Computed values

Formula & Symmetry & Method & Result \\
\hline
bismuth gallium telluride Bi$_{3}$GaTe$_{6}$ & P2$_{1}$/m & r²SCAN+rVV10 & volume of the unit cell 1380 Å³; number of formula units Z 4 \\
Ir-In compound IrIn$_{2}$ & I4/mcm & PBEsol & conventional cell volume (12 atoms) 235.6 Å³; volume per atom 19.64 Å³ \\
IrCoGeSi & P2$_{1}$ & PBEsol & volume of the unit cell (Z = 2) 101.5 Å³ \\
Ba3AlO & Pm-3m & r²SCAN+rVV10 & unit cell volume 161.1 Å³; number of atoms in the cell 5 \\
niobium molybdenum germanide Nb$_{4}$MoGe$_{3}$ & I4/mcm & r²SCAN+SOC & volume of the conventional unit cell (32 atoms) 521.6 Å³; volume per atom 16.30 Å³ \\
tavorite-type Fe(SO$_{4}$)F & C2/c & r²SCAN+U & unit cell volume 331.8 Å³; number of formula units Z 4 \\
cadmium tin bromide CdSnBr$_{6}$ & R-3 & r²SCAN+rVV10 & unit cell volume (hexagonal axes) 697.7 Å³; number of atoms in the cell 24 \\
SbNO & Cc & vdW-DF2 & unit-cell volume (Z = 4) 257.7 Å³; volume per atom 21.48 Å³ \\